DFT (PBEsol) gives chalcopyrite AlAgSe₂ a unit cell volume (Z = 4) of 384.8 Å³.